Simulation summary

YPd8Ag2 (space group No. 12) by DFT (r2SCAN) => bare intraband plasma frequency ħω_p 3.75 eV, unscreened plasma energy (minimum over polarisation directions) 3.26 eV, lowest plasmon energy ħω_pl 8.26 eV, −ε1/ε2 at 633 nm 0.19, solar-weighted absorptance of an optically thick sample 39 %, daylight transmission at 10 nm thickness 22 %
Ba2Pt4GeAs3 (space group No. 115) by DFT (r2SCAN) => bare intraband plasma frequency ħω_p 4.04 eV, unscreened plasma energy (minimum over polarisation directions) 2.29 eV, lowest plasmon energy ħω_pl 12.76 eV, −ε1/ε2 at 633 nm 0.24, solar-weighted absorptance of an optically thick sample 45 %, daylight transmission at 10 nm thickness 39 %